CdGeN2 (#166)
functional: PBEsol
hole mass (harmonic mean over directions): 0.585 m_e
shear modulus (Hill average): 82.67 GPa
Young's modulus (Hill average): 216.4 GPa
elastic constant C11: 354.0 GPa
elastic constant C12: 119.2 GPa

SiC (#194)
functional: rSCAN
density of states within about 0.2 eV of the Fermi level: 0.075 states/eV per atom

LiOCN (#160)
functional: HSE06
calculated band gap: 6.28 eV

α-Fe2O3 (R-3c)
functional: HSE06
energy of formation: -1.76 eV per atom
lab value: formation enthalpy -196.5 kcal/mol (hematite, 298 K)

Ti2Ni2SnSb (#160)
functional: r2SCAN+rVV10
density: 7.38 g/cm³
cohesive energy: 4.91 eV/atom
states at Fermi level: 0.56 per eV per atom

Ga2AlP2As (#156)
functional: MACE-MPA-0 (machine-learned potential)
volume: 21.7 Å³ per atom

MoPt (#51)
functional: PBEsol
density of states within about 0.2 eV of the Fermi level: 0.715 states/eV per atom
mean Fermi velocity: 3.797 10⁵ m/s
Drude plasma energy (mean over directions): 5.151 eV
resistivity times mean free path, ρλ (mean over directions): 8.900 10⁻¹⁶ Ω m²

BaCuVSe4 (#40)
functional: r2SCAN+rVV10
net moment: 0.00 μB per atom